Calculated properties

non-crystalline Zr<sub>0.3333</sub>O<sub>0.6667</sub>, Yb at the Zr position (Yb<sub>Zr</sub>) | DFT-HSE06 (remark: this method missed its lab check; a learned potential made the glass) | standard deviation over sites of the vertical level above valence band (charge 0 to -1) 0.37 eV | standard deviation over sites of the vertical level above valence band (charge -2 to -1) 0.22 eV